| compound | symmetry | functional | result |
|---|---|---|---|
| monoclinic La4SiTe3 | P2/c, No. 13 | r²SCAN+rVV10 | elastic stiffness constant C46 20.9 GPa |
| orthorhombic NbTi2N3 | Immm, No. 71 | DFT (r2SCAN) | elastic stiffness constant C44 146 GPa; elastic stiffness constant C55 254 GPa; elastic stiffness constant C66 151 GPa |